Measurements on ZnO (P63mc) find an electronic permittivity of 3.7 (optical frequencies), a refractive index of 2.01 (at 633 nm) and a size of the birefringence of 0.016 (hexagonal, at 589 nm). With HSE06, we obtain for wurtzite zinc oxide an electronic permittivity of 3.73, a refractive index of 1.93, a birefringence of 0.016, a reflectance below the gap of 0.101 and an electronic polarisability of 2.69 Å³ per formula unit. With r²SCAN, we obtain for Cu2GaSiY (No. 107) an electrons per atom (filled shells, Ga 4p) of 2.6, a band centre from the Fermi level (filled shells, Ga 4p) of -2.98 eV, an electrons per atom (filled shells, Si 3p) of 3.2 and a band centre from the Fermi level (filled shells, Si 3p) of -3.38 eV. With r²SCAN, we obtain for Ca2CoIr3 (R-3m) a reflectance (450 nm) of 64 %, a reflectance (550 nm) of 66 %, a reflectance (633 nm) of 65 % and a reflectance (650 nm) of 66 %. Calculations on Hf2S4SeSnTe (No. 8) with r²SCAN+D3(BJ) yield a calculated band gap of 0.0 eV. Calculations on CoSe2Ti6 (No. 189) with LDA (VWN) yield a calculated band gap of 0.0 eV. In the lab, BiPO4 (monoclinic, P21/c) shows a formation enthalpy of -1173 kJ/mol. With PBEsol, we obtain for bismuth phosphate (No. 63) a formation energy of -2.0 eV per atom. Calculations on BiO6RuSb (No. 163) with r²SCAN yield an electron effective mass of 7.80 electron masses. As measured, CuSbSe2 (Pnma) has a band gap of 1.09 eV. With HSE06, we obtain for příbramite (CuSbSe2) (Pnma) a calculated least direct gap of 1.30 eV and a calculated band gap with spin-orbit coupling of 1.16 eV. With r²SCAN, we obtain for Ag(AsF6)F (Imma) an energy above hull of 0.0 meV/atom, a cohesive energy of 3.29 eV/atom and a density of 3.80 g/cm³. Calculations on MgIn2Se2S2 (R-3m) with HSE06 yield a calculated layer band gap of 2.49 eV. Calculations on CdF4In2 (No. 139) (+3.6% biaxial strain in the (001) plane) with r²SCAN+rVV10 yield a lattice constant a of 3.977 Å, a lattice constant c of 14.92 Å, a density of 5.883 g/cm³, a mean distance to the nearest neighbour of 2.390 Å, a shortest distance from In to its first shell of neighbours of 2.412 Å and a longest distance from In to its first shell of neighbours of 2.412 Å. Calculations on CeCu2LaSi2 (No. 164) with PBEsol yield a volume of 20 Å³ per atom. Calculations on Ba3P6Si4 (No. 11) (at 300 K) with r²SCAN yield a frequency below which heat is carried (50%) of 44 cm-1 and a frequency below which heat is carried (90%) of 337 cm-1. Calculations on CuNi2Te3 (P21/m) with r²SCAN+rVV10 yield a plasma frequency of 3.22 eV, a rms Fermi velocity of 4.00 ×10⁵ m/s, a resistivity times mean free path of 20.7 ×10⁻¹⁶ Ω m², a lowest plasma frequency of 1.88 eV, a highest plasma frequency of 4.50 eV and a resistivity times mean free path along best axis of 12.0 ×10⁻¹⁶ Ω m². With r²SCAN+rVV10, we obtain for Al(111) (Fm-3m) on a BaCu2S2(001) (Pnma) substrate, fit 2 (remark: this method failed a lab check: work of separation) a work of separation of 1.63 J/m². Calculations on Ga4Al2As3P3 (P3m1) with r²SCAN yield a density of 4.182 g/cm³, a mean distance to the nearest neighbour of 2.390 Å, a lattice constant a of 3.935 Å, a lattice constant c of 19.26 Å and a mean distance from the P site to its 4 nearest neighbours of 2.387 Å. With r²SCAN+SOC, we obtain for InRh3Se2Sn (No. 166) (remark: The undoped crystal's own electrons and holes change the coefficient by 10 μV/K or more up to 10²⁰ per cm³ at 300 K, up to 10²¹ at 600 K and up to 10²¹ at 900 K, and the second set's often at heavier doping and lower temperature too. Those values, of which some even have their sign reversed, hang on the overlap, and on giving electrons and holes the same relaxation time. r2SCAN can close a real gap. HSE06 gives these bands no gap) a undoped conductivity over relaxation time (300 K) of 59 ×10¹⁸ per Ω m s, a undoped conductivity over relaxation time (600 K) of 64 ×10¹⁸ per Ω m s and a undoped conductivity over relaxation time (900 K) of 72 ×10¹⁸ per Ω m s. Calculations on BiO5PPb (No. 2) with r²SCAN shifted to the HSE06 gap+SOC yield a refractive index at long wavelengths of 2.04, an electronic permittivity of 4.16, a refractive index at 589 nm of 2.10, a birefringence at long wavelengths of 0.060, a birefringence at 589 nm of 0.070 and a Abbe number of 24. With r²SCAN, we obtain for ZrSiSe (P4/nmm) a plasma energy of 2.0 eV, a root mean square Fermi speed of 0.64 ×10⁶ m/s, a states of both spins at Fermi level of 0.07 per eV per atom, an electron phonon coupling lambda of 0.08, a transport electron phonon coupling of 0.08 and a phonon energy below which half of the transport coupling lies of 27 meV. Calculations on CdF3Na3O (No. 123) with r²SCAN yield a magnetic moment of 0.0 μB per atom. With r²SCAN, we obtain for Hf4In5Mg (No. 123) a formation energy of -0.2 eV per atom. With r²SCAN, we obtain for Ge4Ir5RuTa2 (No. 139) (+1.6% biaxial strain in the (001) plane) a lattice constant a of 4.176 Å, a lattice constant c of 20.47 Å, a density of 15.95 g/cm³, a mean distance to the nearest neighbour of 2.636 Å, a shortest distance from Ir to its first shell of neighbours of 2.573 Å and a longest distance from Ir to its first shell of neighbours of 3.108 Å. With r²SCAN+rVV10, we obtain for Cs2PbBi (Pbcm) a formation energy of -0.5 eV per atom. Calculations on P-3m1 PtTe2(0001) on R3m MoS2(0001) with r²SCAN+rVV10 (remark: this method failed a lab check: work of separation) yield a work of separation of 0.30 J/m².